Simulation summary

r2SCAN + SOC run on orthorhombic Bi₂Se₃ (remark: The undoped crystal's own electrons and holes change the coefficient by 10 μV/K or more up to 10¹⁸ per cm³ at 600 K and up to 10¹⁹ at 900 K, and the second set's often at heavier doping and lower temperature too. Those values, of which some even have their sign reversed, hang on the gap, and on giving electrons and holes the same relaxation time. r2SCAN usually makes a gap too narrow. HSE06 gives these bands a gap of 0.99 eV) finished: undoped Seebeck coefficient at 600 K in the density-of-states scattering model = -544 uV/K, undoped Seebeck coefficient at 900 K in the density-of-states scattering model = -374 uV/K
r2SCAN+rVV10 run on rubidium gadolinium magnesium selenide RbGdMgSe₃ in Cmcm, #63 finished: mean-field ordering temperature = 10 K, θCW = -10 K, magnon bandwidth W = 0.75 meV, maximum magnon velocity = 0.43 km/s
r2SCAN meta-GGA run on intermetallic YHfCo₄ in F4̄3m, #216 finished: Im ε_inter at ħω = 0.5 eV = 40, Im ε_inter at ħω = 0.75 eV = 40, Im ε_inter at ħω = 1 eV = 50, Im ε_inter at ħω = 1.25 eV = 42, Im ε_inter at ħω = 1.5 eV = 32, Im ε_inter at ħω = 2 eV = 33
QSGW run on chromium gallium fluoride CrGaF₆ in R3̄, #148 finished: calculated Eg = 9.92 eV
r2SCAN meta-GGA run on intermetallic CaZnAl in C2/m, #12, neutral interstitial O atom, 36-atom supercell finished: density of states within about 0.4 eV of the Fermi energy = 0.422 states/eV per atom
r2SCAN+rVV10 run on RbCl(100) [Fm3̄m]/BiGaO₃(100) [Pcca] finished: ideal work of separation (W_sep) = 0.372 J m-2, closest atomic contact across the interface = 2.74 Å, interface dipole = 0.00643 eV
r2SCAN+rVV10 run on thallium uranium neptunium selenide Tl₃U₂NpSe₆ in C2/m, #12 finished: conduction-band density-of-states effective mass = 1.2 m_0, electron effective density of states (Nc) at 300 K = 3.4e+19 per cm³, separation between the lowest conduction band and the next one of the same spin = 0.10 eV, energy offset to the CBM of the other spin channel = 0.43 eV, mh* = 1.2 m_0, mdh* = 2.4 m_0
r2SCAN meta-GGA run on zirconium sulfide Zr₂₁S₈ in I4/m, #87 finished: theoretical density = 6.28 g/cm^3, decomposition energy ΔEd (compound minus competing phases) = 12 meV per atom, cohesive energy of the solid = 5.96 eV/atom, DOS at the Fermi level = 0.72 per eV per atom
MS-B86bl run on cobalt gallium sulfide Co₂Ga₂S₅ in P6₃/mmc, #194 finished: density of states within about 0.4 eV of the Fermi energy = 0.222 states/eV per atom, spin polarization near the Fermi level = 85.84 %, largest local magnetic moment (spin contribution) = 1.062 μB
r2SCAN+rVV10 run on needle-like SrHfSe₃ in Pnma, #62 finished: conduction-band density-of-states effective mass = 0.65 m_0, electron effective density of states (Nc) at 300 K = 1.3e+19 per cm³, CB1–CB2 separation = 0.07 eV, mh* = 0.44 m_0, mdh* = 0.49 m_0, NV (300 K) = 8.5e+18 per cm³
r2SCAN meta-GGA run on Ge1 Sc4 Te3 in I4/mmm, #139 finished: stiffness matrix element C11 = 171 GPa, stiffness matrix element C12 = 23.2 GPa, stiffness matrix element C13 = 25.1 GPa, stiffness matrix element C33 = 126 GPa, stiffness matrix element C44 = 29.6 GPa, stiffness matrix element C66 = 31.7 GPa
r2SCAN meta-GGA run on intermetallic Ta₅W₄Ru in P4/mmm, #123 finished: NN Ta–Ru separation = 2.77 Å, NN Ta–W separation = 2.77 Å